With r2SCAN, we obtain for HfCrP (space group Pnma) a unit-cell volume of 178.1 Å³, a number of atoms in the cell of 12 and a volume per atom of 14.84 Å³.
Calculations on Zn6TeSe4O5(TeO3) (space group P21) with r2SCAN+rVV10 yield a volume of the conventional unit cell (40 atoms) of 710.8 Å³.
With r2SCAN, we obtain for PdNi2Si6 (space group I4/mmm) a volume of the unit cell of 251.9 Å³, a number of atoms in the cell of 18 and a volume per atom of 13.99 Å³.
Calculations on ZnAg3 (space group P63/mmc) with r2SCAN yield a unit cell volume of 131.9 Å³ and a number of formula units Z of 2.